First-principles data

compound & space group & functional & result \\
\hline
Mg3Ga & Pm-3m & DFT-r2SCAN & volume of the unit cell (4 atoms) 80.30 Å³ \\
intermetallic La$_3$Pd$_3$Ag & #12 & DFT-r2SCAN & cell volume 693.8 Å³; number of atoms in the cell 28 \\
calcium palladium arsenide (CaPdAs) & #62 & DFT-r2SCAN & unit-cell volume (12 atoms) 236.3 Å³; volume per atom 19.69 Å³ \\
Na2InGaS4 & I-4 & DFT (LDA) & volume of the unit cell (16 atoms) 372.6 Å³ \\
Ba2HgO2Cl2 & Cmce & DFT-r2SCAN & unit cell volume (Z = 4) 670.0 Å³ \\
RuAl2 & I4/mmm & DFT-PBE & unit cell volume 84.37 Å³; number of atoms in the cell 6 \\
SrCaMgP2 & Cmc21 & HISS & cell volume V (Z = 4) 496.6 Å³; volume per atom 24.83 Å³ \\
intermetallic TaPt & #123 & WC & unit-cell volume (2 atoms) 31.84 Å³; volume per atom 15.92 Å³ \\
magnesium zinc oxide (MgZnO$_2$) & #12 & PBE+D3(BJ) & volume of the conventional unit cell 405.3 Å³; number of formula units Z 8; volume per atom 12.66 Å³ \\
lanthanum nitride (LaN$_2$) & #15 & MACE-MPA-0 (machine-learned potential) & cell volume (12 atoms) 189.3 Å³ \\
potassium cobalt oxide (K$_2$Co$_5$O$_9$) & #12 & r2SCAN+U & unit cell volume 386.2 Å³; number of formula units Z 2; volume per atom 12.07 Å³ \\
BeZnSnSiAs$_4$ & #82 & DFT (LDA) & cell volume V (16 atoms) 338.4 Å³ \\
Ca4Bi2O & I4/mmm & DFT-r2SCAN & unit-cell volume (Z = 2) 370.2 Å³; volume per atom 26.45 Å³ \\
CaPd$_2$B$_2$C & #139 & DFT-PBEsol & cell volume V (Z = 2) 150.5 Å³ \\
yttrium niobate & #36 & MACE-MPA-0 (machine-learned potential) & unit cell volume 330.5 Å³; number of formula units Z 4 \\
Sc4RhAu2Ga & R-3m & SG4 & volume of the unit cell (hexagonal axes) 436.5 Å³; number of formula units Z 3; volume per atom 18.19 Å³ \\